Computed values

Formula  Symmetry  Functional  Result
CdZn2SeTe2  P3m1  PBEsol+U  unit cell volume 166.7 Å³; number of atoms in the cell 6
FePt6Ni  P4/mmm  EAM (force field)  unit cell volume (8 atoms) 111.2 Å³
Ga3Sb3Te4Se2  P-1  r²SCAN  unit cell volume 335.0 Å³; number of atoms in the cell 12
BaCuP  P63/mmc  GGA-PBE  unit cell volume 141.7 Å³; number of atoms in the cell 6; volume per atom 23.62 Å³
AgSi2BP4  I-42m  r²SCAN  unit cell volume 271.8 Å³; number of atoms in the cell 16
Lu2O2Se  P-3m1  r2SCAN+rVV10  unit cell volume 80.15 Å³; number of formula units Z 1
CsRbBr2F2  I4mm  r2SCAN+D3(BJ)  unit cell volume 340.0 Å³; number of formula units Z 2; volume per atom 28.33 Å³
CaZnW2O8  I-4  HSE  unit cell volume (Z = 2) 290.5 Å³; volume per atom 12.10 Å³
KNa3Cu2As2  Pm  r2SCAN+D3(BJ)  unit cell volume 174.6 Å³; number of formula units Z 1
Y8Rh5C12  C2/m  r²SCAN  unit cell volume 732.0 Å³; number of atoms in the cell 50
HfMn2Ag3  P4/mmm  GGA-PBEsol  unit cell volume 98.33 Å³; number of formula units Z 1
Sc5IrAu4  P4/mmm  r²SCAN  unit cell volume (10 atoms) 187.9 Å³
Zn3InAlTe6  R3  HSE  unit cell volume (hexagonal axes, 33 atoms) 1039 Å³; volume per atom 31.49 Å³
Ti2O3  I41/amd  r2SCAN+U  unit cell volume (40 atoms) 432.8 Å³
ScPtCu  I4mm  PET-OMat-S (machine-learned potential)  unit cell volume 97.40 Å³; number of formula units Z 2; volume per atom 16.23 Å³
BaBiO2I  Cmcm  r2SCAN+rVV10  unit cell volume (20 atoms) 496.2 Å³